Cl2 H4 Mg1 S2 (C2/m) by r2SCAN + SOC -> spin-orbit-induced spin splitting in the valence band 0.00 meV, coefficient α of the SOC-induced valence-band spin splitting 0.00 eV Å, spin-orbit-induced spin splitting in the conduction band 0.00 meV, SOC-induced spin-splitting parameter α (conduction band) 0.00 eV Å
Cu1 In1 Se5 Sn2 (Cmc2_1) by r2SCAN+rVV10 -> barycentre of the filled part of the Sn 5s band referenced to the Fermi energy -6.11 eV, number of electrons in occupied 5p states per Sn atom 1.9, number of electrons in occupied 4p states per Se atom 4.5, barycentre of the filled part of the Se 4p band referenced to the Fermi energy -2.74 eV
Al1 Hf1 Ru2 (Fm-3m) by r2SCAN -> total DOS at the Fermi energy calculated with SOC 0.89 per eV per atom, cohesive energy Ec including the spin-orbit interaction 6.25 eV/atom
Cu2 V1 (P6/mmm) by r2SCAN -> Fermi-level density of states 0.28 per eV per atom
La5Sb3Br (P63/mcm) by PBEsol + SOC -> ωp (E ∥ a) 1.6 eV, ħω_p,c 3.4 eV
Co3NiSi4 (R3) by r2SCAN -> electrical resistivity at 300 K 28.5 micro-ohm cm
Al1 As1 H1 Rb1 (P6_3mc) by HSE06 -> cell volume per atom 23.3 Å³/atom
Mo5 Ta3 (100) (I4/mmm), d_slab = 6.7 Å by HSE06 -> theoretical Eg 0.00 eV
tetragonal barium titanium oxide, Fe substitutional on Ti (FeTi) by r2SCAN with HSE06 band edges (remark: further charges may be stable; By its imaginary polar vibration the perfect crystal would distort at 0 K, and these numbers are for the undistorted form) -> zero-phonon energy for electron capture at a centre of charge +1 2.03 eV, classical energy barrier to non-radiative electron capture by the defect in charge state +1 0.32 eV, peak emission energy Eem for electron capture at charge +1 (if radiative) 1.09 eV
HgBi2 (C2/c) by r2SCAN+rVV10 -> spectral reflectance R(λ) at 450 nm 78 %, spectral reflectance R(λ) at 550 nm 85 %, spectral reflectance R(λ) at 633 nm 86 %, spectral reflectance R(λ) at 650 nm 86 %
Ag1 As1 Mo1 O6 (Pna2_1) by r2SCAN+rVV10 -> rigidity modulus 26 GPa, E 68 GPa
La1 Rh5 Sn2 (Immm) by r2SCAN -> number of electrons in occupied 5s states per Sn atom 1.3, barycentre of the filled part of the Sn 5s band referenced to the Fermi energy -8.13 eV, number of electrons in occupied 5p states per Sn atom 2.5, barycentre of the filled part of the Sn 5p band referenced to the Fermi energy -3.57 eV